DyRh₂Si₂ (dysprosium rhodium silicide) in I4/mmm, #139 was studied in r2SCAN meta-GGA, where its ratio of absorption cross-section to particle volume for a small sphere suspended in water at wavelengths of 400 to 700 nm equals 22 μm²/μm³ and its ratio of absorption cross-section to particle volume for a small sphere suspended in water at wavelengths of 700 to 1350 nm equals 4.8 μm²/μm³. CaGa4 in C2/m was studied in r2SCAN meta-GGA, where its ratio of absorption cross-section to particle volume for a small sphere suspended in water at wavelengths of 400 to 700 nm equals 8.8 μm²/μm³ and its ratio of absorption cross-section to particle volume for a small sphere suspended in water at wavelengths of 700 to 1350 nm equals 3.6 μm²/μm³.